Computed values

formula  symmetry  theory  remark  mixing energy relative to AgBiO₃ and LiBiO₃ in the R3̄ structure [meV/atom]
Bi₂AgLiO₆  R3, #146  PBEsol+D3(BJ)  doubtful: it includes the strain energy of another functional's geometry  9.057